Within PBEsol, Sr3BaNa4As4 (space group #215) is found to have an electron effective mass of 0.18 m₀.